formula & symmetry & method & formation enthalpy [eV per atom] \\
\hline
Mg2InPN4 & Pmn21 & r2SCAN meta-GGA & -0.86 \\
Pu2Br3F2 & C2/m & r²SCAN+U & -2.79 \\
Al7RuNb2Ti2 & Imm2, #44 & r2SCAN meta-GGA & -0.46 \\
NaInO2 (sodium indate) & R-3m, #166 & r2SCAN meta-GGA & -1.89 \\